* CuAl2-type dichromium boride: r²SCAN cell volume 110.8 Å³, number of atoms in the cell 12
* MgHg2Zn2Te5 (space group Imm2): SevenNet-0 (machine-learned potential) unit cell volume 666.7 Å³, number of formula units Z 2
* RaIn4Se7 (space group Pmn21): r²SCAN cell volume V (Z = 2) 744.2 Å³
* GaVGe2 (space group R3m): PBEsol volume of the unit cell (hexagonal axes) 194.7 Å³, number of atoms in the cell 12, volume per atom 16.22 Å³
* GaAl2B5N8 (space group P3m1): vdW-DF2 conventional cell volume (16 atoms) 195.0 Å³, volume per atom 12.19 Å³
* AgPtAuO2 (space group P2/m): r²SCAN unit cell volume (80 atoms) 1096 Å³, volume per atom 13.70 Å³
* RbCdAs (space group P4/nmm): r²SCAN+rVV10 volume of the conventional unit cell (Z = 2) 172.9 Å³
* Ba2PdH4 (space group I4/mmm): WC volume of the unit cell 237.7 Å³, number of atoms in the cell 14, volume per atom 16.98 Å³
* RuRhAlSi (space group F-43m): r²SCAN cell volume V (Z = 4) 203.4 Å³
* Sr2TiSnO6 (space group Pmm2): LDA+U (remark: doubtful) cell volume (Z = 1) 124.7 Å³
* MnNi2CuN (space group P4/mmm): LDA (remark: not the ground state) conventional cell volume 50.72 Å³, number of formula units Z 1
* Pd5AlGe (space group P4/mmm): optB88-vdW unit-cell volume 109.5 Å³, number of atoms in the cell 7
* KRb2Sc3Te6 (space group Cm): PET-OMat-S (machine-learned potential) unit cell volume (Z = 2) 824.3 Å³
* HgZn5S3Te3 (space group P3m1): PBEsol unit cell volume 292.5 Å³, number of atoms in the cell 12
* LaMgBiSb (space group P4/nmm): PBE unit-cell volume (Z = 2) 234.3 Å³
* TlYSe2 (space group R3m): r²SCAN unit-cell volume (hexagonal axes, 12 atoms) 352.1 Å³
* potassium aluminum sulfate (space group R-3): r²SCAN cell volume (hexagonal axes) 458.3 Å³, number of formula units Z 3
* BaSrF4 (space group I4_1/amd): r²SCAN cell volume V 430.8 Å³, number of formula units Z 4, volume per atom 17.95 Å³
* YPd3Se4 (space group Pm-3n): r²SCAN+rVV10 conventional cell volume 337.3 Å³, number of atoms in the cell 16
* AuAlSe2 (space group P-4m2): LDA volume of the conventional unit cell 85.49 Å³, number of atoms in the cell 4, volume per atom 21.37 Å³
* AgIn (space group Pm-3m): MACE-MPA-0 (machine-learned potential) cell volume (2 atoms) 42.52 Å³
* Cs2PbBrF5 (space group Cm): r²SCAN+rVV10 unit cell volume (18 atoms) 428.2 Å³
* fluorite-type nickel disilicide: MACE-MPA-0 (machine-learned potential) cell volume (12 atoms) 161.6 Å³, volume per atom 13.47 Å³
* Ca7Al3N2 (space group Cmmm): r²SCAN cell volume V 572.2 Å³, number of atoms in the cell 24
* TaNiGa (space group F-43m): optB88-vdW unit cell volume 188.7 Å³, number of formula units Z 4
* Nb3TiSe8 (space group C2/m): SevenNet-l3i5 (machine-learned potential) cell volume V (24 atoms) 538.8 Å³
* La3CaAu (space group Pm-3m): vdW-DF-cx unit cell volume 198.8 Å³, number of atoms in the cell 5
* VGeO4 (space group Cmmm): PBE unit cell volume 119.2 Å³, number of atoms in the cell 12, volume per atom 9.932 Å³
* HgSnS (space group Pmn2_1): PET-OMAD-S (machine-learned potential) unit cell volume 158.6 Å³, number of formula units Z 2
* Hf2CN (space group P4/mmm): PBE cell volume V 48.38 Å³, number of formula units Z 1
* Ti3O (space group R-3c): r²SCAN unit cell volume (hexagonal axes) 326.1 Å³, number of atoms in the cell 24
* Fe6SiSnGe (space group P-6): PBEsol cell volume 113.6 Å³, number of atoms in the cell 9, volume per atom 12.62 Å³